compound; symmetry; case; method; remark; strain energy [meV atom⁻¹]; average in-plane normal stress (+ tensile, − compressive) [GPa]
ScU3Cu8Si8; I4mm, No. 107; +4.5% (001) biaxial strain; MACE-MPA-0 (machine-learned potential); -; 22.87; 5.128
SrS3; Aea2; -2.4% biaxial strain in the (001) plane; SevenNet-l3i5 (machine-learned potential); doubtful: it relaxed to a cell whose proportions differ from the given one's by over 8%; 3.524; -0.840
KAgCl3; R-3c, No. 167; +0.8% (0001) biaxial strain; PET-OMat-S (machine-learned potential); -; 0.460; 0.343
HfSeH2; R-3m, No. 166; under biaxial strain of -3% in the (0001) plane, other dimensions fixed; r2SCAN+rVV10; -; 20.66; -9.150